First-principles data

crystal & space group & theory & remark & result \\
\hline
AgIn with gold occupying 2 out of 10 silver sites and tin occupying 3 out of 10 indium sites & - & r2SCAN & it fails the test of stability & (V$_{compound}$ − V$_{elements}$)/V$_{elements}$ -0.417 %; enthalpy of formation -0.0297 eV/atom; energy above competing phases 0.092 eV/atom \\
Zr2Ni2Ge & P4/mbm & r2SCAN & - & convex hull distance ΔE$_{hull}$ 127 meV atom⁻¹; crystal binding energy relative to isolated atoms 5.48 eV per atom; D(E$_F$) 0.45 per eV per atom; bare Sommerfeld coefficient 5.35 mJ/(mol K²); theoretical density 7.76 g/cc \\
NiPd$_2$Te$_6$ & P-31m, no. 162 & PBEsol+DMFT & - & Sommerfeld coefficient γ 9.036 mJ/(mol K²) \\
Al$_3$RuSc$_2$ & R-3m, no. 166 & r2SCAN & - & convex hull distance ΔE$_{hull}$ 35 meV atom⁻¹; crystal binding energy relative to isolated atoms 4.85 eV per atom; D(E$_F$) 0.64 per eV per atom; bare Sommerfeld coefficient 9.00 mJ/(mol K²); theoretical density 4.40 g/cc \\